DFT results

* K2NiF4-type RuSr2O4, u: 3.8, double counting: following, bands: pbesol, kelvin: 600: PBEsol+DMFT at 600 K with U = 3.8 eV, paramagnetic paramagnetic DMFT band gap 0.0 eV, ratio of the DMFT effective mass to the band mass 2.00, γ_DMFT per f.u. 19.4 mJ/(mol K²), max. long-lived local moment m_z (DMFT, PM phase) 0.95 μ_B, maximum DMFT instantaneous local moment √⟨m_z²⟩ 1.766 μ_B; vs experimental value: RuSr2O4 (I4/mmm): Sommerfeld coefficient = 38.01 mJ/(mol K²) (normal state)
* AlB2 (P6/mmm, hexagonal): PET-OMAD-S (machine-learned potential) entropy (298.15 K) 35.52 J/(mol K); vs experimental value: standard entropy = 34.73 J/(mol K) (298.15 K)